DFT results

Sc5Sb in Cmmm, orthorhombic / DFT-PBEsol / conventional cell volume (Z = 2) 269.0 Å³ / volume per atom 22.42 Å³
W2YO6 in Pmc21, orthorhombic / DFT (r2SCAN) / cell volume 227.9 Å³ / number of atoms in the cell 18